r²SCAN predicts that Li5TiP3 in C2/c has a nearest neighbours (Ti–P) of 2.34 Å and a nearest neighbours (Li–P) of 2.45 Å.

r2SCAN with HSE06's shift predicts that glassy germanium-tellurium-selenium (30 at.% Ge, 57 at.% Te and 13 at.% Se) (remark: a learned potential made the glass; this method failed a lab check: Tauc gap, between like materials) has a theoretical Tauc gap of 0.534 eV.

r²SCAN gives a (110) slab of monoclinic Hg2P3Cl in C2/c (outermost layer P, subsurface Hg) an outer atoms move out from slab middle (P) of 0.04 Å.

r²SCAN predicts that FeCu4ZnAl2 in P4/mmm has a mean Bader charge (Fe) of 0.26 e, a mean Bader charge (Cu) of -0.85 e, a mean Bader charge (Zn) of 0.09 e and a mean Bader charge (Al) of 1.53 e.

r²SCAN gives hexagonal Sr2PdIn3 in P6_3/mmc a permittivity at 633 nm (ε1) of -5.9 and a permittivity at 633 nm (ε2) of 12.

r2SCAN+U gives Ag3Ga3W2O12 in Ia-3d a magnetic moment of 0.0 μB per atom.

perturbation theory (r2SCAN) predicts that orthorhombic KInSiTe4 in I222 (temperature: 900, bands: hse06, carriers: electrons, doping: 19) has an electronic permittivity, as AMSET was given it of 5.9.

HSE06 gives a (0001) slab of 1T-titanium disulphide in P-3m1 (outermost layer S, subsurface Ti, from the bulk band edges) a surface electron affinity of 5.7 eV.

r2SCAN+rVV10 predicts that In3GaSb4 in P-43m has a distance to the next valence band of 0.00 eV.

r2SCAN+U+rVV10 gives hexagonal rubidium trichloromanganate in P6_3/mmc (remark: has imaginary modes) a most imaginary phonon frequency of -15 cm-1 and a highest phonon frequency of 313 cm-1.

r2SCAN+U predicts that LiRaFeF6 in P312 has a field gradient Vzz (Li) of -0.028 ×10²¹ V/m², a field gradient's asymmetry (Li) of 0.00, a quadrupole coupling size (Li) of 0.027 MHz, a highest NQR line (Li) of 0.013 MHz, a field gradient Vzz (Ra) of -17.5 ×10²¹ V/m² and a field gradient's asymmetry (Ra) of 0.00.

r²SCAN predicts that orthorhombic Th2AlSi2 in Immm has a theoretical band gap with spin-orbit coupling of 0.00 eV.

r2SCAN+rVV10 predicts that MgBr2 on Mo0.75W0.25Se2 has a binding energy of 12.3 meV/Å², a spacing of 3.59 Å and an interface dipole of -0.0964 eV.

r²SCAN gives Ni2PdPtSi2 in P21/m (2 + 2 superlattice) a volume of 13 Å³ per atom.

r2SCAN+U gives monoclinic KMn3FeO8 in Cm an electrons per atom (filled shells, O 2p) of 5.0 and a band centre from the valence band top (filled shells, O 2p) of -3.26 eV.

r2SCAN+D3(BJ) gives a two-dimensional (2D) nanosheet of rhombohedral CaMgSbI in R-3m (2 layers thick) a surface electron affinity of 3.6 eV.